Computed values

## FeSn2 (I4/mcm)
DFT (r2SCAN) results
highest phonon frequency ω_max: 204 cm⁻¹
phonon band center: 133 cm⁻¹
Debye temp. (from avg. phonon frequency): 255 K
largest phonon DOS gap: 0 cm⁻¹
ZPE: 24.7 meV atom⁻¹
heat capacity per unit mass at constant volume and 298 K: 0.246 J g⁻¹ K⁻¹

## Hf2N2S (Immm)
DFT (r2SCAN) results
highest phonon frequency ω_max: 793 cm⁻¹
maximum longitudinal phonon frequency at the Gamma point: 725 cm⁻¹
phonon band center: 329 cm⁻¹
Debye temp. (from avg. phonon frequency): 631 K
largest phonon DOS gap: 10 cm⁻¹
ZPE: 61.2 meV atom⁻¹

## Ba2CaCu3F14 (C2/c)
DFT (r2SCAN) results
highest phonon frequency ω_max: 563 cm⁻¹
maximum longitudinal phonon frequency at the Gamma point: 562 cm⁻¹
phonon band center: 258 cm⁻¹
Debye temp. (from avg. phonon frequency): 494 K
largest phonon DOS gap: 12 cm⁻¹
ZPE: 47.9 meV atom⁻¹

## half-Heusler YPdSb (F-43m)
DFT (r2SCAN) results
remark: may be too low, without LO-TO splitting
highest phonon frequency ω_max: 187 cm⁻¹

## OSe4Sr5 (I4)
r²SCAN+rVV10 results
highest phonon frequency ω_max: 337 cm⁻¹
maximum longitudinal phonon frequency at the Gamma point: 329 cm⁻¹
phonon band center: 133 cm⁻¹
Debye temp. (from avg. phonon frequency): 255 K
largest phonon DOS gap: 23 cm⁻¹
ZPE: 24.8 meV atom⁻¹

## Br3CdTl (Pnma)
r²SCAN+rVV10 results
highest phonon frequency ω_max: 177 cm⁻¹
maximum longitudinal phonon frequency at the Gamma point: 177 cm⁻¹
phonon band center: 85 cm⁻¹
Debye temp. (from avg. phonon frequency): 163 K
largest phonon DOS gap: 0 cm⁻¹
ZPE: 15.8 meV atom⁻¹

## Cs2Ge3O9Sn (P63/m)
DFT (r2SCAN) results
highest phonon frequency ω_max: 939 cm⁻¹
phonon band center: 353 cm⁻¹
Debye temp. (from avg. phonon frequency): 678 K
largest phonon DOS gap: 222 cm⁻¹
ZPE: 65.7 meV atom⁻¹
heat capacity per unit mass at constant volume and 298 K: 0.382 J g⁻¹ K⁻¹

## PS2SeZn (C2/m)
r²SCAN+rVV10 results
highest phonon frequency ω_max: 597 cm⁻¹
maximum longitudinal phonon frequency at the Gamma point: 590 cm⁻¹
phonon band center: 229 cm⁻¹
Debye temp. (from avg. phonon frequency): 439 K
largest phonon DOS gap: 98 cm⁻¹
ZPE: 42.5 meV atom⁻¹

## LaDy3S6 (P21/m)
DFT (r2SCAN) results
highest phonon frequency ω_max: 347 cm⁻¹
maximum longitudinal phonon frequency at the Gamma point: 347 cm⁻¹
phonon band center: 181 cm⁻¹
Debye temp. (from avg. phonon frequency): 348 K
largest phonon DOS gap: 0 cm⁻¹
ZPE: 33.7 meV atom⁻¹

## Ag2Fe2O5Se2Sr3 (I4/mmm)
DFT (r2SCAN) results
highest phonon frequency ω_max: 775 cm⁻¹
maximum longitudinal phonon frequency at the Gamma point: 775 cm⁻¹
phonon band center: 220 cm⁻¹
Debye temp. (from avg. phonon frequency): 422 K
largest phonon DOS gap: 135 cm⁻¹
ZPE: 41.0 meV atom⁻¹

## infinite-layer FeO2Sr
r²SCAN+U results
highest phonon frequency ω_max: 651 cm⁻¹
maximum longitudinal phonon frequency at the Gamma point: 622 cm⁻¹
phonon band center: 266 cm⁻¹
Debye temp. (from avg. phonon frequency): 511 K
largest phonon DOS gap: 0 cm⁻¹
ZPE: 49.5 meV atom⁻¹

## LuMoO4Cl (P-1)
DFT (r2SCAN) results
highest phonon frequency ω_max: 998 cm⁻¹
maximum longitudinal phonon frequency at the Gamma point: 998 cm⁻¹
phonon band center: 335 cm⁻¹
Debye temp. (from avg. phonon frequency): 643 K
largest phonon DOS gap: 286 cm⁻¹
ZPE: 62.4 meV atom⁻¹

## blödite-type Na2Cd(SO4)2·4H2O
DFT (r2SCAN) results
highest phonon frequency ω_max: 3515 cm⁻¹
maximum longitudinal phonon frequency at the Gamma point: 3515 cm⁻¹
phonon band center: 839 cm⁻¹
Debye temp. (from avg. phonon frequency): 1610 K
largest phonon DOS gap: 1637 cm⁻¹
ZPE: 156.1 meV atom⁻¹

## LuO24Y15 (C2)
DFT (r2SCAN) results
highest phonon frequency ω_max: 621 cm⁻¹
maximum longitudinal phonon frequency at the Gamma point: 621 cm⁻¹
phonon band center: 320 cm⁻¹
Debye temp. (from avg. phonon frequency): 614 K
largest phonon DOS gap: 30 cm⁻¹
ZPE: 59.5 meV atom⁻¹

## HoHO (F-43m)
DFT (r2SCAN) results
highest phonon frequency ω_max: 1231 cm⁻¹
maximum longitudinal phonon frequency at the Gamma point: 1231 cm⁻¹
phonon band center: 555 cm⁻¹
Debye temp. (from avg. phonon frequency): 1065 K
largest phonon DOS gap: 559 cm⁻¹
ZPE: 103.3 meV atom⁻¹

## Al2O9Sr3Ti (P-3m1)
DFT (r2SCAN) results
remark: may be too low, without LO-TO splitting
highest phonon frequency ω_max: 773 cm⁻¹

## 3R-AgO2Rh
DFT (r2SCAN) results
highest phonon frequency ω_max: 642 cm⁻¹
maximum longitudinal phonon frequency at the Gamma point: 642 cm⁻¹
phonon band center: 347 cm⁻¹
Debye temp. (from avg. phonon frequency): 665 K
largest phonon DOS gap: 72 cm⁻¹
ZPE: 64.5 meV atom⁻¹

## C4H6CuO6 (P21/c)
r²SCAN+rVV10 results
highest phonon frequency ω_max: 3084 cm⁻¹
maximum longitudinal phonon frequency at the Gamma point: 3084 cm⁻¹
phonon band center: 997 cm⁻¹
Debye temp. (from avg. phonon frequency): 1913 K
largest phonon DOS gap: 1106 cm⁻¹
ZPE: 185.5 meV atom⁻¹

## CsLi2BS3 (Pnma)
DFT (r2SCAN) results
highest phonon frequency ω_max: 900 cm⁻¹
maximum longitudinal phonon frequency at the Gamma point: 900 cm⁻¹
phonon band center: 289 cm⁻¹
Debye temp. (from avg. phonon frequency): 554 K
largest phonon DOS gap: 309 cm⁻¹
ZPE: 53.7 meV atom⁻¹

## CrGeSbO6 (P42nm)
r²SCAN+U results
highest phonon frequency ω_max: 812 cm⁻¹
phonon band center: 433 cm⁻¹
Debye temp. (from avg. phonon frequency): 831 K
largest phonon DOS gap: 72 cm⁻¹
ZPE: 80.6 meV atom⁻¹
heat capacity per unit mass at constant volume and 298 K: 0.455 J g⁻¹ K⁻¹

## Sr2ZnN2 (I4/mmm)
DFT (r2SCAN) results
highest phonon frequency ω_max: 770 cm⁻¹
maximum longitudinal phonon frequency at the Gamma point: 770 cm⁻¹
phonon band center: 247 cm⁻¹
Debye temp. (from avg. phonon frequency): 474 K
largest phonon DOS gap: 246 cm⁻¹
ZPE: 46.0 meV atom⁻¹

## AlLaO3 (Imma)
DFT (r2SCAN) results
highest phonon frequency ω_max: 767 cm⁻¹
phonon band center: 374 cm⁻¹
Debye temp. (from avg. phonon frequency): 717 K
largest phonon DOS gap: 8 cm⁻¹
ZPE: 69.5 meV atom⁻¹
heat capacity per unit mass at constant volume and 298 K: 0.437 J g⁻¹ K⁻¹

## CuFe2(AsO4)2(OH)2 (P-1)
r²SCAN+U results
highest phonon frequency ω_max: 3612 cm⁻¹
maximum longitudinal phonon frequency at the Gamma point: 3612 cm⁻¹
phonon band center: 547 cm⁻¹
Debye temp. (from avg. phonon frequency): 1049 K
largest phonon DOS gap: 2605 cm⁻¹
ZPE: 101.6 meV atom⁻¹

## MgO (R-3m)
DFT (r2SCAN) results
highest phonon frequency ω_max: 721 cm⁻¹
maximum longitudinal phonon frequency at the Gamma point: 721 cm⁻¹
phonon band center: 396 cm⁻¹
Debye temp. (from avg. phonon frequency): 759 K
largest phonon DOS gap: 0 cm⁻¹
ZPE: 73.6 meV atom⁻¹
measured: MgO (Fm-3m): Debye temperature = 946 K (calorimetric, low-temperature limit); MgO (NaCl type, Fm-3m): zone-centre LO phonon = 718 cm⁻¹